Simulation summary

Crystal & Symmetry & Theory & Shortest interatomic distance [Å] \\
\hline
Au6Ag5Sn & C2/m & r2SCAN & 2.884 \\